Simulation summary

Formula & Symmetry & Functional & Unit cell volume [Å³] & Number of atoms in the cell \\
\hline
orthorhombic C$_4$TiW$_3$ & Pmm2, orthorhombic & DFT (r2SCAN) & 83.74 & 8 \\